Simulation summary

DFT (r2SCAN) gives Y3Fe3Bi (space group P6_3/m, No. 176) a g(EF) of 0.63 per eV per atom.
DFT (r2SCAN) predicts that Pd5ZnP (space group P4/mmm) has a spin polarization of the current (negative for minority spin) of 0.00 %, a smallest principal plasma frequency of 4.43 eV, a ħω_p (largest principal component) of 5.21 eV, an electron mean free path–resistivity product λρ_0 of 15.4 10⁻¹⁶ Ω m², a best-axis resistivity scaling figure of merit ρ0 × λ of 12.0 10⁻¹⁶ Ω m² and a ρλ along the worst axis of 18.0 10⁻¹⁶ Ω m².
DFT (r2SCAN) gives LaBiO2Cl2 (space group P4mm, No. 99) a formation energy per atom of -2.5 eV atom⁻¹.
DFT (r2SCAN) predicts that Li14P2O3N6 (space group P-3, No. 147) has a vibrational free energy at 50 K of 89 meV atom⁻¹, a vibrational free energy at 100 K of 89 meV atom⁻¹, a vibrational free energy at 200 K of 85 meV atom⁻¹, a vibrational free energy at 298 K of 76 meV atom⁻¹, a vibrational free energy at 600 K of 16 meV atom⁻¹ and a vibrational free energy at 1000 K of -115 meV atom⁻¹.
DFT (r2SCAN) predicts that CaAu2Zn3 (space group C2/m, No. 12) has an intensity reflection coefficient at 450 nm of 70 %, an intensity reflection coefficient at 550 nm of 73 %, an intensity reflection coefficient at 633 nm of 77 % and an intensity reflection coefficient at 650 nm of 77 %.
DFT (r2SCAN) predicts that SrAg6Zn6 (space group Immm, No. 71) has an average Bader charge of Sr of 1.38 e, an average Bader charge of Ag of -0.28 e and an average Bader charge of Zn of 0.05 e.
DFT-PBEsol predicts that NiTa7 (space group P4/mmm, No. 123) (on the lattice of TiTa7) has a lowest optical-branch frequency at the BZ center (negative for an imaginary mode) of 92.31 cm^-1.
r²SCAN+rVV10 predicts that C4H4BrCsN2O3 (space group P21/c) has a maximum phonon wavenumber of 3308 cm^-1, a maximum longitudinal phonon frequency at the Gamma point of 3308 cm^-1, an average phonon frequency ⟨ω⟩ of 904 cm^-1, a Debye characteristic temperature from the first moment of the phonon spectrum of 1735 K, a largest phonon band gap of 1207 cm^-1 and a zero-point energy correction of 168.2 meV atom⁻¹.
DFT (r2SCAN) predicts that HgAl2Sb2O7 (space group R32, No. 155) has a V/N of 15 Å³ per atom.
r²SCAN + spin-orbit coupling predicts that Mn2CoIr (space group I-4m2, No. 119) has an anisotropy constant K of 4.80 MJ/m³, an E_MAE of 0.52 meV per magnetic atom, an anisotropy field Ba of 26 T, a dimensionless magnetic hardness (κ) of 5.35, a BH_max limit of 42 kJ/m³ and a μ₀M_spin of 0.46 T.
r²SCAN+U gives NaV2O4 (space group Pmmn, No. 59) a G-modulus of 42.5 GPa, a modulus of elasticity of 109 GPa, a Poisson's ratio of 0.29, a calculated density of 3.76 g/cm³, a B of 75.3 GPa and an A^U of 8.1.
DFT (r2SCAN) gives MgHfPt (space group P4/nmm, No. 129) a width of the hyperbolic region of 0.00 eV and a ⟨ε2^inter⟩ (800–2500 nm) of 39.
DFT (r2SCAN) gives Ba2UO2(PO4)2 (space group P-1) (remark: without LO-TO splitting) a top zone-centre optical mode of 1136 cm^-1.
DFT (r2SCAN) gives RbSmP4O12 (space group C2/c, No. 15) (remark: 4f levels left out) a hull distance of 0.0 meV atom⁻¹ and a calculated density of 3.70 g/cm³.
DFT (r2SCAN) gives La3NiRu (space group Pmmn, No. 59) a g(EF) of 0.83 per eV per atom.
TPSS gives ordered Zn0.5Cd0.5Ga2O4 (space group F-43m, No. 216) an electron effective mass m* of 0.22 m_e.
WC gives the CaIrSn (100) surface (space group P4/nmm, No. 129) (6.6 Å film) (remark: doubtful) a density of states within about 0.2 eV of the Fermi energy of 0.531 states/eV per atom.
DFT (r2SCAN) gives Hf5Ti (space group Imm2, No. 44) a total magnetic moment per atom of 0.0 μB per atom.
DFT (r2SCAN) predicts that Sc3InO (space group Cmcm) has a Vzz(In) of 18.6 ×10²¹ V/m², a ηQ(In) of 0.30, a size of the In NMR quadrupolar coupling CQ of 348 MHz, a highest nuclear quadrupole resonance frequency of indium of 57.5 MHz, a Vzz(O) of 0.85 ×10²¹ V/m² and a ηQ(O) of 0.78.
PET-OMAD-S (machine-learned potential) predicts that YIn2Hf3C5N (space group P1, No. 1) has a V/N of 13 Å³ per atom.
DFT-PBEsol gives Ti2Mo2Ru (space group I4/mmm, No. 139) a bulk elastic modulus of 222 GPa.
r²SCAN+rVV10 gives hexagonal TaS2(0001)/face-centered cubic Ag(111) an ideal work of separation of 1.29 J/m^2, a shortest interatomic distance across the interface of 2.60 Å and a ΔΦ (TaS2 relative to Ag) of 1.67 eV.
DFT (r2SCAN) gives ordered ZnSe0.5S0.5 (space group P3m1, No. 156) a Fröhlich coupling constant α for electrons of 0.476, a polaronic binding energy of a conduction electron of 17 meV, a conduction-band polaron mass of 0.19 m_e, a hole Fröhlich coupling constant of 0.992, a hole polaron binding energy of 36 meV and a hole polaron effective mass of 1.0 m_e.
DFT (r2SCAN) predicts that TaCoRhPd (space group Pmmm) has a computed band-gap energy of 0.0 eV.
r²SCAN+rVV10 with HSE06 band edges gives a substitutional Dy impurity at the Rb site (DyRb) in rock-salt rubidium hydride (in equilibrium with the phases into which the crystal would decompose) (remark: further charges may be stable) a formation energy (EF = Eg/2) of 0.54 eV.
r²SCAN+rVV10 gives RbOH·3H2O (space group P2_1/c, No. 14) a density-of-states mass of conduction electrons of 0.49 m_e, a 300 K effective density of conduction-band states NC of 8.7e+18 cm⁻³, an energy separation between the two lowest conduction bands of 1.42 eV, a mh* of 12 m_e, a density-of-states mass md* for holes of 16 m_e and a valence band effective density of states Nv at room temperature of 1.6e+21 cm⁻³.
r²SCAN+rVV10 with HSE06 band edges gives the orthorhombic V2MoO8(010)/monoclinic HfSe3(001) interface a valence-band offset (V2MoO8 minus HfSe3) of -1.99 eV and a conduction-band offset (V2MoO8 minus HfSe3) of -0.87 eV.
DFT-PBEsol gives ordered Sn0.5Ge0.5 (space group F-43m, No. 216) (-0.75% biaxial strain in the (110) plane) a computed band-gap energy of 0.0 eV.
r²SCAN+rVV10 with HSE06 band edges gives the NiAl(110)–β-gallia-structured Ga2O3(010) interface an n-type Schottky barrier height of 1.11 eV.
r²SCAN+rVV10 gives Ag2AsPSe4 (space group P1) a Vzz(As) of -15.2 ×10²¹ V/m², a ηQ(As) of 0.25, a size of the As NMR quadrupolar coupling CQ of 115 MHz, a highest nuclear quadrupole resonance frequency of arsenic of 57.9 MHz, a Vzz(P) of -8.89 ×10²¹ V/m² and a ηQ(P) of 0.18.
r²SCAN with HSE06 band edges gives N on Zn's site in orthorhombic ZnGeN2 (space group Pna21) a ZPL energy for hole capture by the 0 charge state of 1.67 eV, a relaxation energy for hole capture in charge state 0 of 0.63 eV, a mean phonon energy of the q → q + 1 hole-capture transition with q = 0 of 59 meV, a Huang–Rhys factor (lower bound) for hole capture in the 0 charge state of 10.7, a classical nonradiative hole-trapping barrier (defect charge 0 before capture) of 0.43 eV and a PL band maximum ħω_max for radiative capture of a VBM hole in charge state 0 of 1.04 eV.
DFT (r2SCAN) gives Pt8Zn (space group I4/mmm) an interband part of Im ε(ω) at a photon energy of 0.5 eV of 137, an interband part of Im ε(ω) at a photon energy of 0.75 eV of 73, an interband part of Im ε(ω) at a photon energy of 1 eV of 49, an interband part of Im ε(ω) at a photon energy of 1.25 eV of 35, an interband part of Im ε(ω) at a photon energy of 1.5 eV of 27 and an interband part of Im ε(ω) at a photon energy of 2 eV of 21.